Calculated properties

Within DFT (r2SCAN), BaYGe$_4$N$_7$ (P6$_3$mc) (at T = 300 K) is found to have a 50% quantile of the κ$_L$-weighted phonon frequency distribution for a 100 nm grain size of 104 cm-1 and a 90% quantile of the κ$_L$-weighted phonon frequency distribution for a 100 nm grain size of 276 cm-1.
Within DFT (r2SCAN), the rhodium vanadium sulfide Rh$_3$VS$_4$ (P$\bar{4}$3m) (at T = 300 K) is found to have a 50% quantile of the κ$_L$-weighted phonon frequency distribution for a 100 nm grain size of 47 cm-1 and a 90% quantile of the κ$_L$-weighted phonon frequency distribution for a 100 nm grain size of 147 cm-1.
Within DFT (r2SCAN), NaYSiS4 (P21) (at 300 K) is found to have a 50% quantile of the κ$_L$-weighted phonon frequency distribution for a 100 nm grain size of 42 cm-1 and a 90% quantile of the κ$_L$-weighted phonon frequency distribution for a 100 nm grain size of 277 cm-1.
Within r2SCAN+rVV10, SrGa2Te4 (Cccm) (at 300 K) is found to have a 50% quantile of the κ$_L$-weighted phonon frequency distribution for a 100 nm grain size of 39 cm-1 and a 90% quantile of the κ$_L$-weighted phonon frequency distribution for a 100 nm grain size of 104 cm-1.